DFT results

In1 Te2 Y1 [Amm2]
functional: GGA-PBEsol
volume of the unit cell (8 atoms): 221.3 Å³

Ba3 Mn1 Sb3 [Cmce]
functional: GGA-PBE
volume of the unit cell (Z = 8): 2183 Å³

Cu4 O3 Zn1 [P6₃/mmc]
functional: r²SCAN
volume of the unit cell (16 atoms): 162.1 Å³

C4 Si3 Ta1 [R3m]
functional: HSE
volume of the unit cell (hexagonal axes, Z = 3): 270.2 Å³
volume per atom: 11.26 Å³

scheelite-type barium tungsten oxide
functional: PET-OMAD-S (machine-learned potential)
volume of the unit cell (Z = 4): 397.0 Å³
volume per atom: 16.54 Å³

RbPbBr3 [Pnma]
functional: r²SCAN+rVV10
volume of the unit cell: 735.0 Å³
number of atoms in the cell: 20

As1 Ga1 In2 N2 [Imm2]
functional: PET-OMat-S (machine-learned potential)
volume of the unit cell (Z = 2): 219.4 Å³

Cs1 Lu1 Se1 Te2 Zn1 [Cmcm]
functional: r²SCAN+rVV10
volume of the unit cell (Z = 4): 770.4 Å³

K2Li6HfTe6 [R-3]
functional: r²SCAN+rVV10
volume of the unit cell (hexagonal axes, Z = 3): 1212 Å³

Cr2 Mg2 Mn1 O8 [Pmn2₁]
functional: PBE+U
volume of the unit cell (Z = 2): 278.7 Å³
volume per atom: 10.72 Å³

Eu1 Ge4 Hf3 Mn4 [Pm]
functional: PBE+U
volume of the unit cell: 208.8 Å³
number of atoms in the cell: 12

Cd1 Hg1 S4 Se2 Zn4 [Cm]
functional: SevenNet-l3i5 (machine-learned potential)
volume of the unit cell (24 atoms): 557.2 Å³
volume per atom: 23.22 Å³